We ran r²SCAN on Zn3In2O6 (space group P1) and found that its second-order elastic constant C$_{45}$ is -0.4 GPa, its second-order elastic constant C$_{46}$ is -4.7 GPa and its second-order elastic constant C$_{56}$ is 0.1 GPa.
We ran r²SCAN+rVV10 with HSE06 band edges on interstitial Mg in Mg2BrCl3 (space group R-3m) (remark: further charges may be stable) and found that its E(1+/2+) - E$_{VBM}$ is 5.03 eV, its E$_{CBM}$ - E(1+/2+) is 1.49 eV, its E(0/1+) - E$_{VBM}$ is 5.76 eV and its E$_{CBM}$ - E(0/1+) is 0.76 eV.
When MgNi2PdN (space group P4/mmm) is calculated with r²SCAN, the R(450 nm) is 44 %, the R(550 nm) is 45 %, the R(633 nm) is 51 % and the R(650 nm) is 52 %.
When MgGa$_{2}$SnN$_{4}$ (space group I$\bar{4}$2m, #121) is calculated with PBEsol, the incompressibility is 156 GPa.
When Ca4PbO5 (space group I4/m) is calculated with PBEsol, the θ$_{D}$ from elastic constants is 489.0 K.
We ran r²SCAN+rVV10 on ordered Ta$_{0.25}$Nb$_{0.75}$S$_{2}$ (space group R$\bar{3}$m, #166) and found that its shear modulus G is 25.7 GPa, its Young modulus is 65.0 GPa, its ν is 0.27, its density is 4.96 g/cm^3, its bulk modulus under hydrostatic loading is 37.8 GPa and its universal anisotropy factor A$_{U}$ is 7.1.
When BaMg$_{8}$Zn$_{4}$ (space group I4/mmm, #139) is calculated with r²SCAN, the interband ε$_{2}$ at 3 eV is 7.5 and the interband ε$_{2}$ at 5 eV is 1.8.
We ran r²SCAN on TiFe$_{2}$Pt$_{9}$ (space group P4/mmm, #123) and found that its net spin moment is 0.00 Bohr magnetons per atom.
We ran r²SCAN on Fe4Al13 (space group C2/m) and found that its second-order elastic constant C$_{11}$ is 233 GPa, its second-order elastic constant C$_{12}$ is 76.1 GPa, its second-order elastic constant C$_{13}$ is 34.0 GPa, its second-order elastic constant C$_{22}$ is 251 GPa, its second-order elastic constant C$_{23}$ is 64.8 GPa and its second-order elastic constant C$_{33}$ is 243 GPa.
We ran HSE06 on a neutral Zn vacancy (site 1 of 2) in Cd2Hg3Zn2Te7 (space group Cm) (42-atom cell, from the pure elements) (remark: doubtful: it includes the strain energy of another functional's geometry) and found that its formation energy is 3.12 eV.
When holes in B2CS (space group I-42d) is calculated with r²SCAN + spin-orbit coupling, the Seebeck coefficient at 600 K and a carrier concentration of 1e+18 cm⁻³ is 569 uV/K, the Seebeck coefficient at 600 K and a carrier concentration of 1e+19 cm⁻³ is 372 uV/K, the Seebeck coefficient at 600 K and a carrier concentration of 1e+20 cm⁻³ is 189 uV/K and the Seebeck coefficient at 600 K and a carrier concentration of 1e+21 cm⁻³ is 72 uV/K.
When SrHgC$_{2}$O$_{6}$ (space group R$\bar{3}$, #148) is calculated with r²SCAN, the ΔH$_{f}$ is -1.74 eV per atom.
When Hg4Se3Te (space group R3m) (-1.2% biaxial strain in the (11-20) plane) is calculated with r²SCAN, the minimum optical phonon frequency ω$_{min}$ at the Γ point (imaginary modes negative) is 14.75 1/cm.
When Nb$_{6}$NiRh (space group Pm$\bar{3}$, #200) is calculated with r²SCAN (remark: metallic, and in good metals electrons carry most of the heat), the κ$_{e}$ (Wiedemann–Franz, 300 K) is 9.6 W/m·K, the B/G is 2.34, the longitudinal wave velocity is 5.97 km/s, the transverse speed of sound is 3.11 km/s, the average speed of sound is 3.48 km/s, the Debye temperature T$_{D}$ is 406 K and the minimum lattice thermal conductivity κ$_{min}$ is 1.0 W/m·K.
When ordered InTe$_{0.25}$S$_{0.75}$ (space group P2$_{1}$, #4) is calculated with HSE06, the calculated E$_{gap}$ is 1.85 eV.
We ran r²SCAN on Ti$_{5}$Ta$_{2}$Co$_{2}$Zn (space group P4/mbm, #127) and found that its lightness in the CIE L*a*b* color space is 79, its CIELAB red-green coordinate a* is 1, its CIE b* is 1 and its CIELAB chroma C* is 1.
When Li2BeSiO4 (space group Pc) (at 300 K) is calculated with r²SCAN, the median MFP of heat-carrying phonons is 81 nm, the median heat-carrier speed is 5.0 km/s and the median lifetime of heat-carrying phonons is 15 ps.
We ran r²SCAN with HSE06 band edges on H at an interstitial site in barium hexafluorostannate (space group R-3) (at the defect's most favorable μ limit) and found that its defect formation energy at the valence band maximum (q = +1) is -3.62 eV, its defect formation energy at the valence band maximum (q = 0) is 2.98 eV and its defect formation energy at the valence band maximum (q = -1) is 8.64 eV.
We ran r²SCAN with HSE06 band edges on O vacancy in BaMoO4 (space group P21/m) (site 2e at 0.8 0.25 0.79, in the growth that favours it most) (remark: further charges may be stable) and found that its defect formation energy at the valence band maximum (q = +2) is -5.55 eV, its defect formation energy at the valence band maximum (q = +1) is -2.67 eV and its defect formation energy at the valence band maximum (q = 0) is 2.35 eV.
We ran r²SCAN on NbFe$_{4}$Zn (space group F$\bar{4}$3m, #216) and found that its EFG V$_{zz}$ (Nb) is 0.00 ×10²¹ V/m², its EFG V$_{zz}$ (Fe) is -8.28 ×10²¹ V/m², its asymmetry parameter of the electric field gradient at Fe is 0.00 and its EFG V$_{zz}$ (Zn) is 0.00 ×10²¹ V/m².
When BiScUO$_{6}$ (space group P$\bar{3}$1c, #163) is calculated with r²SCAN, the d$_{NN}$(U–O) is 2.08 Å, the d$_{NN}$(Sc–O) is 2.11 Å and the d$_{NN}$(Bi–O) is 2.40 Å.
When KLiBaBr$_{4}$ (space group P2$_{1}$/m, #11) is calculated with r²SCAN+rVV10, the magnitude of the Li quadrupole coupling constant is 0.033 MHz, the maximum lithium nuclear quadrupole resonance (NQR) frequency is 0.017 MHz, the EFG V$_{zz}$ (Ba) is -6.77 ×10²¹ V/m², the asymmetry parameter of the electric field gradient at Ba is 0.68, the magnitude of the Ba quadrupole coupling constant is 38.6 MHz and the maximum barium nuclear quadrupole resonance (NQR) frequency is 20.8 MHz.
We ran r²SCAN+rVV10 on IrSe$_{2}$F (space group R3m, #160) and found that its ΔH$_{f}$ is -0.70 eV per atom.
We ran MACE-MPA-0 (machine-learned potential) on LiMnAs (space group P4/nmm, #129) (remark: not the ground state) and found that its volume per atom is 16.4 Å^3/atom.
We ran PBE0 on Ca$_{2}$SF$_{2}$ (space group I4/mmm, #139) and found that its volume per atom is 16.6 Å^3/atom.
When CuMnSe$_{4}$ (space group P2$_{1}$/c, #14) is calculated with r²SCAN, the magnetic polarization J is 0.40 T and the electron spin polarisation at ε$_{F}$ is 73 %.
When HfZr2C (space group C2221) is calculated with r²SCAN, the volume per atom is 18.8 Å^3/atom.
When Zr$_{2}$Co$_{2}$Pd (space group P4/mbm, #127) is calculated with r²SCAN + spin-orbit coupling, the m$_{orb}$(Co) for M ∥ c is 0.040 μ_B and the orbital moment per Co atom (M ∥ a) is 0.049 μ_B.
When Cd4Hg2Se4TeS (space group Cm) is calculated with r²SCAN-L, the volume per atom is 29.9 Å^3/atom.
When TlTiSbO$_{4}$ (space group P2$_{1}$/m, #11) is calculated with r²SCAN+rVV10, the energy above the convex hull is 84 meV per atom, the cohesive energy E$_{c}$ is 5.13 eV per atom, the density is 5.94 g/cm^3 and the formation energy E$_{f}$ calculated with spin–orbit coupling (SOC) is -2.036 eV per atom.
When Y3ZnGa3Ge2 (space group P-62m) is calculated with PBEsol (remark: without LO-TO splitting), the highest-frequency Γ mode without LO–TO splitting is 211 1/cm.
When Bi substituting for Ge in ZrGeO4 (space group C2/c) (1 in 4) is calculated with LDA (remark: doubtful: it includes the strain energy of another functional's geometry), the energy of substitution is 3.79 eV.